{"compound": "Al4AsP3", "space_group": "P-43m", "system": "neutral Al vacancy, 32-atom cell", "method": "GGA-PBE", "mean radial shift ⟨Δr⟩ of the defect's first neighbours (negative if inward) [Å]": -0.053, "largest displacement of a host atom [Å]": 0.234}
{"compound": "rhombohedral Cr1 H1 O2", "space_group": "R3m", "experiment": "Cr2O3(H2O) (phase not stated): formation enthalpy = -358 kcal/mol (298 K)", "method": "r²SCAN+rVV10", "E_f [eV per atom]": -1.96}
{"compound": "rhombohedral Al1 N2 Sc1", "space_group": "R3m", "method": "GGA-PBE", "calculated VBM–CBM gap [eV]": 3.01}
{"compound": "monoclinic Au2 H7 K1", "space_group": "C2", "method": "r²SCAN", "magnetic moment [Bohr magnetons per atom]": 0.00}
{"compound": "hcp Cd", "system": "+1.5% biaxial (10-10) strain at constant perpendicular cell length", "method": "GGA-PBE", "⟨vF⟩ [10⁵ m/s]": 11.98, "direction-averaged Drude plasma frequency [eV]": 8.115, "direction-averaged resistivity scaling figure of merit (ρ0λ) [10⁻¹⁶ Ω m²]": 10.67, "mean in-plane stress σ∥ (positive = tensile) [GPa]": 1.632}
{"compound": "TlMnTe2", "space_group": "I-4m2", "method": "r²SCAN", "calculated VBM–CBM gap [eV]": 0.00}
{"compound": "WSSe", "system": "sheet, two layers, turned 180°, S over a hollow", "method": "PBE+D3(BJ)", "bilayer binding energy [J/m2]": 0.503}
{"compound": "L10 NiCu", "space_group": "P4/mmm", "method": "GGA-PBEsol", "crystallographic density Dx [g/cm³]": 9.447, "avg. NN distance rNN [Å]": 2.461, "lattice parameter a [Å]": 2.461, "unit-cell edge length c [Å]": 3.549, "mean bond length between the Ni site and its 12 nearest neighbours [Å]": 2.477}
{"compound": "K3Ag3F13", "space_group": "P-1", "method": "r²SCAN", "crystallographic density Dx [g/cm³]": 3.68, "formation energy ΔEcp relative to the most competing phases [meV/atom]": 30, "cohesive energy Ec [eV per atom]": 3.00}
{"compound": "monoclinic F9 Fr3 Mn2", "space_group": "C2", "method": "r²SCAN+U+rVV10", "volume [Å^3/atom]": 18.4}
{"compound": "orthorhombic Mg1 O3 V2", "space_group": "Immm", "method": "r²SCAN+U", "highest magnetic moment on any atom [μ_B]": 2.19, "net magnetization [T]": 0.00, "energy of the lowest non-ferromagnetic order relative to the ferromagnetic state [meV per magnetic atom]": -273}
{"compound": "rock-salt CsH", "space_group": "Fm-3m", "experiment": "density = 3.42 g/cm³ (rock salt, direct determination), cohesive energy = 82.7 kcal/mol (298 K)", "method": "r²SCAN+rVV10", "crystallographic density Dx [g/cm³]": 3.58, "formation energy ΔEcp relative to the most competing phases [meV/atom]": 6, "cohesive energy Ec [eV per atom]": 1.85}
{"compound": "tetragonal As1 Cu1 N1 U1", "space_group": "P4/nmm", "method": "r²SCAN", "highest magnetic moment on any atom [μ_B]": 1.13, "net magnetization [T]": 0.21, "magnitude of the spin polarization at the Fermi level [%]": 72, "energy of the lowest non-ferromagnetic order relative to the ferromagnetic state [meV per magnetic atom]": 24}
{"compound": "monoclinic Ca1 O6 Sr1 Zr2", "space_group": "P21/m", "method": "GW (G0W0 from r²SCAN)", "calculated VBM–CBM gap [eV]": 6.03}
{"compound": "orthorhombic Al1 C1 Li1", "space_group": "Pnma", "method": "evGW0 from r²SCAN", "lowest direct quasiparticle bandgap at the evGW₀ level [eV]": 2.04}
{"compound": "cubic Be1 Cu1 Sc2", "space_group": "Fm-3m", "method": "r²SCAN", "calculated VBM–CBM gap [eV]": 0.00}
{"compound": "Mg17Al12", "space_group": "I-43m", "method": "r²SCAN", "crystallographic density Dx [g/cm³]": 2.15, "formation energy ΔEcp relative to the most competing phases [meV/atom]": 0, "cohesive energy Ec [eV per atom]": 2.51, "density of states at the Fermi level [per eV per atom]": 0.35}
{"compound": "orthorhombic Be1 Mg1 N2 Na2", "space_group": "Cmc21", "method": "GGA-PBE", "crystallographic density Dx [g/cm³]": 2.07, "formation energy ΔEcp relative to the most competing phases [meV/atom]": 201, "cohesive energy Ec [eV per atom]": 3.33}
{"compound": "hexagonal B1 Mg1", "space_group": "P63/mmc", "method": "r²SCAN", "magnetic moment [Bohr magnetons per atom]": 0.00}
{"compound": "tetragonal Ba1 Na1 P1", "space_group": "P4/nmm", "method": "r²SCAN", "remark": "without LO-TO splitting", "highest Γ-point phonon frequency [cm^-1]": 212}
{"compound": "BaAl2Si2", "space_group": "I4/mmm", "method": "r²SCAN", "crystallographic density Dx [g/cm³]": 3.57, "formation energy ΔEcp relative to the most competing phases [meV/atom]": 12, "cohesive energy Ec [eV per atom]": 4.07, "density of states at the Fermi level [per eV per atom]": 0.19}
{"compound": "hexagonal Mo1 N2 Zr1", "space_group": "P-6m2", "method": "SevenNet-l3i5 (machine-learned potential)", "G_Hill [GPa]": 95.78, "Hill Young's modulus EH [GPa]": 260.1, "c11 [GPa]": 379.3, "c12 [GPa]": 215.6, "c13 [GPa]": 279.2, "c33 [GPa]": 525.9}
{"compound": "CsKMo2S6", "space_group": "P1", "method": "r²SCAN", "electronic part of the relative permittivity (εel)": 5.48, "frequency of the lowest-lying optical mode [cm^-1]": 46, "maximum zone-center phonon frequency with LO-TO splitting [cm^-1]": 512, "vibrational frequency of potassium moving in phase with its own copies [cm^-1]": 77}
{"compound": "cubic Ba1 Ga1 H6 Na1", "space_group": "F-43m", "method": "r²SCAN", "bulk modulus K [GPa]": 33}